DFT results

NpRh2Ge2 in I4/mmm
functional: DFT-LDA
DOS within ~0.2 eV of EF: 2.205 states/eV per atom
spin polarisation of the electronic states near the Fermi level: 78.14 %
largest local spin magnetic moment μ_spin: 3.518 μ_B

PtPd2Te6, film, in (11-20) orientation,, approximately 10 Å in thickness, {10-10}-oriented with respect to the parent hexagonal axes
functional: GGA-PBEsol
DOS within ~0.2 eV of EF: 0.385 states/eV per atom

Ti6Cd2P in P-62m, lattice parameters set to Ti6Ga2P values
functional: GGA-PBEsol
DOS within ~0.2 eV of EF: 1.492 states/eV per atom

PdCu7 in Fm-3m
functional: AM05
DOS within ~0.2 eV of EF: 0.289 states/eV per atom

RuNiCuAl2 in I4mm, uniaxial [110] strain of +2.4%
functional: r²SCAN
DOS within ~0.2 eV of EF: 0.431 states/eV per atom
isotropically averaged Drude plasma energy: 5.160 eV
direction-averaged ρλ: 10.48 10⁻¹⁶ Ω m²
strain energy per atom: 5.601 meV/atom
σ (uniaxial, tension positive): 5.877 GPa

Hf2MoPd in P4/mmm
functional: vdW-DF3-opt1
DOS within ~0.2 eV of EF: 0.640 states/eV per atom
average Fermi velocity: 4.062 10⁵ m/s

Zr2VC3 in I4/mmm
functional: DFT-LDA
DOS within ~0.2 eV of EF: 0.390 states/eV per atom

Ru2PtGa3, film, in (010) orientation,, roughly 13 Å in thickness, a {110} face of the cubic parent, outermost ruthenium substituted with iridium
functional: GGA-PBEsol
DOS within ~0.2 eV of EF: 0.267 states/eV per atom

VFeO3 in R3
functional: GGA-PBEsol
DOS within ~0.2 eV of EF: 0.862 states/eV per atom
spin polarisation of the electronic states near the Fermi level: 8.96 %
polycrystalline shear modulus in the Voigt-Reuss-Hill approximation: 56.10 GPa
polycrystalline Young's modulus (Hill): 152.2 GPa
largest local spin magnetic moment μ_spin: 3.089 μ_B
VRH Poisson's ratio: 0.357

Mg3PtPd2(101) in P4/mmm, 11.5-Å-thick slab
functional: r2SCAN+SOC
DOS within ~0.2 eV of EF: 0.299 states/eV per atom

Pd3Pt in P6_3/mmc
functional: GGA-PBEsol
DOS within ~0.2 eV of EF: 2.150 states/eV per atom

MgNi3Ag2 in P-3m1, lattice parameters set to MgPd3Ag2 values
functional: HSE
DOS within ~0.2 eV of EF: 0.271 states/eV per atom

SrRh2SiAs in I4mm
functional: GGA-PBEsol
DOS within ~0.2 eV of EF: 0.540 states/eV per atom
polycrystalline shear modulus in the Voigt-Reuss-Hill approximation: 62.05 GPa
polycrystalline Young's modulus (Hill): 153.3 GPa
second-order elastic constant C11: 195.3 GPa
second-order elastic constant C12: 71.47 GPa
second-order elastic constant C13: 66.98 GPa

V5S4 in I4/m
functional: TASK
DOS within ~0.2 eV of EF: 0.577 states/eV per atom

Ni2CuGa in P4/mmm
functional: OFR2
DOS within ~0.2 eV of EF: 0.327 states/eV per atom

Mg2Ru2Ga3 in C2/m
functional: r²SCAN
DOS within ~0.2 eV of EF: 0.444 states/eV per atom